Within PET-OMat-S (machine-learned potential), the Ti-Co-Ag-Cu compound TiCoAgCu (P4mm, tetragonal) is found to have a unit-cell volume (Z = 1) of 56.72 Å³.
Within DFT-HSE06, the Sr-Al-In compound Sr3Al2In4 (C2/m, monoclinic) is found to have a unit-cell volume (18 atoms) of 526.0 Å³.
Within r²SCAN+rVV10, NaNb2Te4 (sodium niobium telluride) (P3m1, trigonal) is found to have a unit-cell volume (7 atoms) of 190.3 Å³.
NiCuGe2O6 (C2/c, monoclinic) was studied in PBE+U, where its unit-cell volume (40 atoms) equals 493.6 Å³ and its volume per atom equals 12.34 Å³.
Within r²SCANh, CuBS2 (I-42d, tetragonal) is found to have a unit-cell volume of 225.0 Å³ and a number of atoms in the cell of 16.
ZrTiSi2 (zirconium titanium silicide) (Pmm2, orthorhombic) was studied in DFT-PBEsol, where its unit-cell volume equals 253.6 Å³ and its number of formula units Z equals 4.
L12 SnPd3 (Pm-3m, cubic) was studied in DFT (LDA), where its unit-cell volume equals 61.38 Å³ and its number of formula units Z equals 1.
MoPtPd (Imm2) was studied in DFT-PBEsol, where its unit-cell volume equals 88.13 Å³ and its number of atoms in the cell equals 6.
Within rigid-ion Morse (force field), MgZn5O6 (magnesium zinc oxide) (R3, rhombohedral) is found to have a unit-cell volume (hexagonal axes) of 421.2 Å³ and a number of atoms in the cell of 36.
Within DFT-r2SCAN, the Ca-Ag-Sn compound Ca2Ag9Sn (R-3m, rhombohedral) is found to have a unit-cell volume (hexagonal axes, Z = 3) of 752.4 Å³.
Within DFT-r2SCAN, pilsenite (Bi4Te3) (R-3m) is found to have a unit-cell volume (hexagonal axes) of 756.7 Å³, a number of atoms in the cell of 21 and a volume per atom of 36.03 Å³.
TaNb3PN3 (Cm) was studied in DFT (LDA), where its unit-cell volume (16 atoms) equals 187.5 Å³.